Compound  Symmetry  System  Theory  Remark  Result  expt.
Bi3Al5O12  Ia-3d  aluminum self-interstitial  r2SCAN with HSE06 band edges  further charges may be stable  ZPL energy for hole capture by the +1 charge state 2.97 eV; structural relaxation energy after a defect of charge +1 captures a hole 1.14 eV; mean energy of the phonons coupled to hole capture by a centre of charge +1 54 meV; S (Huang–Rhys, lower bound) for h⁺ capture at q = +1 21.0; classical activation barrier to radiationless hole capture at a centre of charge +1 0.74 eV; peak emission energy Eem for hole capture at charge +1 (if radiative) 1.83 eV  -
RbKPb2I6  R3  sulfur-for-iodine substitution (site 1 of 2), 1-in-18 replacement  MACE-MPA-0+D3(BJ) (machine-learned potential)  -  substitution energy E_sub 1.44 eV  -
rorisite (CaClF)  P4/nmm  (113) surface, ending in Cl over Ca, from the bulk band edges  DFT-HSE06  -  surface ionization potential 7.99 eV  -
HfP2Se6  R3  at 300 K  r2SCAN+rVV10  -  median heat-carrier MFP 46 nm; median heat-carrier speed 1.8 km/s; median lifetime of the phonons responsible for heat conduction 25 ps  -
Ti5Zn2C3  R-3m  -  DFT-r2SCAN  -  bulk modulus K 145 GPa  -
L12 hafnium trialuminide  Pm-3m  -  PBEsol+SOC  -  bulk resistivity at room temperature 8.2 μΩ cm  HfAl3 (I4/mmm): resistivity = 16.8 μΩ cm (293 K)
Ti3C2Cl2/ML ZrNCl junction  -  -  r2SCAN+rVV10  -  unrelaxed separation energy per unit area 0.234 J/m^2; interlayer spacing at the contact 3.271 Å; WF of the contact 4.541 eV; vacuum level (VL) shift due to the added sheet 0.254 eV  -
LiLa2CuO2S2  P-4m2  +1.6% biaxial strain in the (100) plane, other dimensions held  DFT-HSE06  -  calculated minimum direct band gap 3.268 eV  -